Simulation summary

## N2PdV [I-42d], using the MnPdN2 cell parameters
PBEsol+DMFT results
linear specific heat coefficient γ: 9.152 mJ/(mol K²)

## Al2B3N5 [Imm2]
PET-OMAD-S (machine-learned potential) results
lowest optical phonon frequency at Γ (imaginary shown as negative): 246.0 1/cm
mean linear thermal expansivity at 300 K: 2.554 10⁻⁶/K
Grüneisen parameter at 300 K: 0.804
Cp(300 K): 121.0 J/(mol K)
298.15 K entropy: 69.47 J/(mol K)